Computed values

## orthorhombic Y2Cu2Ga (space group Immm, no. 71)
PET-OMAD-S (machine-learned potential) results
volume of the conventional unit cell (Z = 2): 189.0 Å³
volume per atom: 18.90 Å³

## L12 TaRh3 (space group Pm-3m)
revPBE results
volume of the conventional unit cell: 59.64 Å³
number of formula units Z: 1

## Ta4AlC3 MAX phase
SCAN results
volume of the conventional unit cell: 201.6 Å³
number of atoms in the cell: 16

## monoclinic Mg2Cr2S5 (space group C2/m, no. 12)
r²SCAN+rVV10 results
volume of the conventional unit cell: 1282 Å³
number of formula units Z: 8